Simulation summary

With r2SCAN, we obtain for F on O's site next to Mg on Hf's site in monoclinic HfO2 (P21/c) a lowest energy found relative to the nearest-neighbour configuration for defects 4.87 Å apart in charge state -1 of 0.62 eV and a lowest energy found relative to the nearest-neighbour configuration for defects 4.98 Å apart in charge state -1 of 0.64 eV.
Calculations on a N_C-P_C pair in 4H-SiC (#186) with r2SCAN yield a lowest energy found relative to the nearest-neighbour configuration for defects 4.35 Å apart in charge state +2 of -0.11 eV and a lowest energy found relative to the nearest-neighbour configuration for defects 4.36 Å apart in charge state +2 of -0.11 eV.